At the HSE06 level, PdScTeO6 in P42nm shows a calculated bandgap of 0.5 eV. At the r²SCAN+rVV10 level, K4AuBrCl2 in #10 shows a calculated bandgap of 3.5 eV. At the PBEsol level, Hf3Ru2Ni(110) in #123 (d_slab = 6.8 Å) shows a calculated bandgap of 0.0 eV. According to AM05, SrSnSSe in #25 has a calculated bandgap of 0.4 eV.